| Formula | Symmetry | Functional | Remark | Magnetic moment [μB/formula unit] |
|---|---|---|---|---|
| Ta-V-Co compound TaVCo4 | F-43m, #216 | DFT-PBEsol | doubtful | 0.88 |
| NaNdTiO4 | P4/nmm | DFT (r2SCAN) | 4f moments left out | 0.00 |
| PbSiTeO6 | P312, #149 | hybrid DFT (HSE06) | - | 0.00 |
| titanium nickel phosphide TiNi2P2 | P-3m1, #164 | DFT (r2SCAN) | - | 0.34 |
| Heusler FeCo2Ge | Fm-3m, #225 | DFT-PBEsol | - | 5.44 |
| silver nickel tantalum oxide Ag2Ni3TaO8 | R-3m, #166 | DFT (r2SCAN) | another spin order may be lower | 3.00 |
| Ni-Zn-Sn compound Ni5Zn2Sn | Cmmm, #65 | DFT (r2SCAN) | - | 0.00 |
| strontium magnesium manganese fluoride Sr2Mg2MnF10 | C2/m, #12 | DFT (r2SCAN) | - | 0.00 |
| chromium aluminum carbide Cr3Al2C | P4_132, #213 | hybrid DFT (HSE06) | - | 2.62 |
| W3Te2S4 | C2 | r2SCAN+rVV10 | - | 0.00 |
| Li2HfI6 | R-3 | r2SCAN+rVV10 | - | 0.00 |
| zirconium ditelluride | P6_3mc, #186 | r2SCAN+D4 | - | 0.00 |
| sodium silicide NaSi2 | P-3m1, #164 | optB86b-vdW | - | 0.00 |
| titanium manganese antimonide TiMnSb | Pnma, #62 | DFT (r2SCAN) | doubtful | 2.03 |
| Tm-Nb-Co compound Tm2NbCo2 | Immm, #71 | DFT (r2SCAN) | 4f moments left out | 0.00 |
| V-Mn-Ir compound V4MnIr5 | P4/mmm, #123 | rMS-RPBEl | another spin order may be lower | 2.49 |
| barium titanium iron oxide Ba2TiFeO6 | Fm-3m, #225 | hybrid DFT (HSE06) | - | 4.0 |
| Pd-Ag-Ga compound PdAgGa2 | P2_1/m, #11 | DFT (r2SCAN) | - | 0.00 |
| Mo-Co-Ni compound Mo2CoNi | I4/mmm, #139 | PBEsol+SOC | another spin order may be lower | 0.63 |
| strontium hafnium ruthenium oxide Sr2HfRuO6 | P4/mmm, #123 | DFT-PBE | another spin order may be lower | 1.99 |
| Na2PbCl6 | P-31m | r2SCAN+rVV10 | - | 0.00 |
| Ag4TeSe5 | I4/m, #87 | r2SCAN+rVV10 | - | 0.00 |
| WSeF2 | Pnnm, #58 | r2SCAN+U+rVV10 | - | 0.00 |
| MgCrSF5 | P-1 | r2SCAN+U | - | 0.00 |